DFT results

Ag₂BO₂F (No. 63), holes by HSE06 + spin-orbit coupling → peak thermoelectric power factor per relaxation time at room temperature 9.8 ×10¹⁰ W/(m K² s), peak thermoelectric power factor per relaxation time at 600 K 23 ×10¹⁰ W/(m K² s), peak thermoelectric power factor per relaxation time at 900 K 33 ×10¹⁰ W/(m K² s)
amorphous In14Se86 by r2SCAN+rVV10 (remark: a learned potential made the glass) → density (d) 4.659 g/cm³, Young's modulus 17.555 GPa, average coordination number 2.547, average bond length d_avg 2.517 Å, E_form -0.121 eV per atom
Rb₂PbCdBr₄Cl₂ (No. 14) by r2SCAN+rVV10 → enthalpy of formation -1.56 eV per atom
Sr₂FeAuS₄ (No. 36) by DFT (r2SCAN) → theoretical minimum direct energy gap 1.06 eV
ordered Hf₀.₂Zr₀.₈Zn(101) slab (No. 123), top layer ZrZn, then ZrZn and HfZn by DFT (r2SCAN) → surface relaxation Δz of the outer Zr atoms (relative to the slab center, outward positive) -0.20 Å, surface relaxation Δz of the outer Zn atoms (relative to the slab center, outward positive) -0.04 Å
P4₂/nmc ZrO₂(101)/Fm3̄m SrF₂(111) by r2SCAN+rVV10 with HSE06 band edges → ΔE_v (film relative to the substrate) 2.45 eV, ΔE_c (film relative to the substrate) -0.924 eV
W₂Cr₃Fe (No. 38) by DFT (PBEsol) → enthalpy of formation 0.14 eV per atom
MgAl₂H₈ (No. 164) by r2SCAN+rVV10 → m_e* 0.83 mₑ
Sr₂Ag₂ZrSe₅ (No. 12) by SevenNet-0+D3(BJ) (machine-learned potential) → incompressibility 53 GPa
MgNi₂AuN (No. 123) by hybrid DFT (HSE06) → theoretical band gap 0.00 eV
wurtzite BP, antisite B on the P sublattice by r2SCAN with HSE06 band edges (remark: further charges may be stable) → (-/2-) double acceptor level above the valence band 1.06 eV, (-/2-) double acceptor level below the conduction band 0.65 eV
ordered SnSe₀.₅S₁.₅ (No. 166) by r2SCAN+rVV10 shifted to the HSE06 gap → theoretical energy difference ΔE (absorption onset minus band gap) 0.71 eV, direct absorption onset at α = 10 μm⁻¹ 3.36 eV, α at 589 nm (direct transitions only) 0.48 per μm, ideal PCE at 0.5 μm absorber thickness (direct transitions only) 13.0 %
Pb3Se2S (Immm) by r2SCAN + spin-orbit coupling → electronic band gap at the r2SCAN+SOC level 0.07 eV
amorphous Zr55Si36Ta9 oxide by r2SCAN+rVV10 (remark: a learned potential made the glass) → mass per unit volume 4.50 g/cm³
C₄H₆N₂O₄S (No. 2) by r2SCAN+rVV10 → energy above the hull (EAH) 214 meV/atom, cohesive energy 4.58 eV per atom, theoretical density 1.91 g/cm³
ScNi4Rh (F-43m) by r2SCAN + spin-orbit coupling → orbital magnetic moment of scandium with spins along the a axis -0.004 μB, orbital magnetic moment of nickel with spins along the a axis 0.038 μB, orbital magnetic moment of rhodium with spins along the a axis 0.066 μB
Er₅Ga₃ (No. 193) by DFT (r2SCAN) → inverse volume compressibility 63.3 GPa
LaRhGa₅ (No. 123) by DFT (r2SCAN) → V/N 19.4 Å3/atom
Rb2AuCuTe2, (100) film, about 8 Å thick (on the ordered crystal's own axes), with K for the outermost Rb by HISS → E_vac − E_CBM 2.25 eV
Mg2FeWO6 (P1) by r2SCAN+U → net magnetic moment μ 0.00 Bohr magnetons per atom
Gd3GaO6 (Cmc21) by r2SCAN and HSE06 → highest longitudinal-optic (LO) polar mode frequency 679 cm^-1
Y₃Ni₃Ge (No. 12) by DFT (r2SCAN) → germanium electric field gradient (V_zz) 7.02 ×10²¹ V/m², η of the EFG at Ge 0.45, magnitude of the Ge quadrupole coupling constant 33.3 MHz, highest NQR transition frequency for Ge 5.45 MHz
Sc₂ZrZn₅ (No. 38) by DFT (r2SCAN) → unscreened free-carrier plasma energy ħω_p 3.20 eV, smallest eigenvalue of the unscreened plasma frequency tensor 2.66 eV, energy of the lowest plasmon mode 14.03 eV, plasmonic FOM (−Re ε/Im ε) at 633 nm 0.16, total solar absorptance of an opaque surface 43 %, fraction of daylight transmitted by a 10-nm-thick film 29 %
Heusler Pd2ZrAl (Fm-3m) by DFT (r2SCAN) → wavenumber shift per unit pressure of the highest-lying mode 3.2 cm-1/GPa, Gruneisen parameter of the highest phonon mode 2.11, minimum mode Grüneisen parameter for frequencies at or above 50 cm-1 2.11, B_0 162 GPa